With r²SCAN, we obtain for Na3AgMo4O12 (space group Im-3) a unit cell volume of 456.8 Å³ and a number of formula units Z of 2.